Computed values

According to DFT-HSE06, AlF₆Ga (R32, #155) has a lattice thermal conductivity κ_a at room temperature (Boltzmann transport, HSE06 hybrid functional) of 6.11 W/mK, a b-axis lattice thermal conductivity at room temperature (HSE06, phonon BTE) of 6.11 W/mK, a HSE06 κ_ph(300 K) along the crystallographic c axis from the Peierls–Boltzmann equation of 7.20 W/mK, a phonon mean free path at which the normalized cumulative κ_L reaches 0.5 (BTE with HSE06, T = 300 K) of 13.6 nm, a Tr(κ_L)/3 of the isotope-pure crystal at room temperature from the phonon Boltzmann equation with HSE06 of 6.48 W/mK and a four-phonon scattering rate normalized to the total rate for heat-carrying phonons at room temperature (BTE at the HSE06 level) of 8.6 %.